Calculated properties

According to MACE-MPA-0 (machine-learned potential), NpS in Pm-3m has a volume of the conventional unit cell of 39.12 Å³, a number of formula units Z of 1 and a volume per atom of 19.56 Å³.
At the PET-OMat-S (machine-learned potential) level, A15 Ti3Ir shows a volume of the conventional unit cell (8 atoms) of 126.0 Å³.
According to r²SCAN+rVV10, Na2TlAcBr6 (sodium thallium actinium bromide) in No. 146 has a unit cell volume (hexagonal axes, 30 atoms) of 1026 Å³.
According to DFT (r2SCAN), V3CoNi4 intermetallic in No. 139 has a cell volume V (Z = 2) of 180.6 Å³.
According to DFT (PBE), In5P4As in No. 119 has a unit-cell volume of 541.1 Å³ and a number of formula units Z of 2.
At the hybrid DFT (HSE06) level, HfPtPdAg intermetallic in No. 119 shows a conventional cell volume (Z = 2) of 132.4 Å³.
According to DFT (PBE), RhCu intermetallic in No. 59 has a unit cell volume (4 atoms) of 53.00 Å³.
At the PET-OMat-S (machine-learned potential) level, PbS (lead sulfide) in No. 160 shows a cell volume (hexagonal axes) of 594.3 Å³, a number of formula units Z of 9 and a volume per atom of 33.02 Å³.
According to TPSS, Rh3Ru intermetallic in No. 221 has a cell volume (4 atoms) of 54.75 Å³ and a volume per atom of 13.69 Å³.
According to r²SCAN+D3(BJ), ZrHf2S3Se3 in No. 156 has a volume of the unit cell of 215.0 Å³ and a number of atoms in the cell of 9.
According to DFT (PBEsol), TiCrAs (titanium chromium arsenide) in No. 189 has a volume of the unit cell of 122.5 Å³ and a number of formula units Z of 3.
At the DFT (r2SCAN) level, Pd4Sn intermetallic in No. 10 shows a cell volume (Z = 1) of 86.98 Å³.
At the hybrid DFT (HSE06) level, In2GaAlP4 in R3m shows a cell volume V (hexagonal axes) of 552.1 Å³ and a number of formula units Z of 3.
At the DFT (LDA) level, ScMg4 intermetallic in No. 87 shows a cell volume V (Z = 2) of 216.9 Å³.
At the LAK level, Sr2Sn3O8 (strontium tin oxide) in No. 12 shows a unit cell volume (Z = 2) of 395.4 Å³.
At the DFT (r2SCAN) level, Ba2Pd6GeAs in No. 166 shows a unit cell volume (hexagonal axes) of 653.0 Å³, a number of formula units Z of 3 and a volume per atom of 21.77 Å³.